Computed values

Formula; Symmetry; Functional; Result; measured
orthorhombic SrCaSi; Pnma, No. 62; r2SCAN+rVV10; "density 2.88 g/cm^3; decomposition energy ΔE_d (compound minus competing phases) -19 meV/atom; E_coh 3.55 eV per atom"; -
BiSeBr; Pnma; r2SCAN+rVV10; "density 6.84 g/cm^3; decomposition energy ΔE_d (compound minus competing phases) -23 meV/atom; E_coh 2.88 eV per atom"; density 6.94 g/cm³ (298 K, X-ray)
tetragonal KRuAs; P4/nmm, No. 129; r²SCAN; "density 4.00 g/cm^3; decomposition energy ΔE_d (compound minus competing phases) -23 meV/atom; E_coh 3.81 eV per atom; total density of states (TDOS) at E_F 0.42 per eV per atom"; -
monoclinic Fe2O(PO4)F; Cc, No. 9; GGA-PBE; "density 2.36 g/cm^3; decomposition energy ΔE_d (compound minus competing phases) -12 meV/atom; E_coh 5.11 eV per atom"; -